First-principles data

Ta4VFe3 [Pmmm, No. 47]; r²SCAN+SOC; m_L(V) with the spin axis along [0 1 0.41] -0.046 μB
NiPd6Zn2 [P42/mnm]; r²SCAN+SOC; Ni orbital magnetic moment (spin quantization axis along c) 0.074 μB; orbital magnetic moment of nickel with spins along the a axis 0.066 μB
Sc2Co3Pt [P6_3/mmc, No. 194]; r²SCAN+SOC; Co orbital magnetic moment (spin quantization axis along c) 0.065 μB; Pt orbital magnetic moment (spin quantization axis along c) 0.021 μB; orbital magnetic moment of cobalt with spins along the a axis 0.065 μB; orbital magnetic moment of platinum with spins along the a axis 0.018 μB
Hf2Mn3Al [P6_3/mmc, No. 194]; r²SCAN+SOC; Hf orbital magnetic moment (spin quantization axis along c) -0.009 μB